Computed values

Q: What does r²SCAN give for LiSc2Ga (space group Fm-3m, #225) (element: Li)?
A: The average binding energy of the Li atoms is 0.49 eV atom⁻¹, the V_avg for 100% Li extraction is 0.49 V, the volume change upon lithium uptake relative to the lithium-free structure is 9.1 %, the decomposition energy after full lithium extraction (negative if stable) is 211 meV per atom and the abs(ΔV/V_empty) on insertion of its Li is 9.1 %.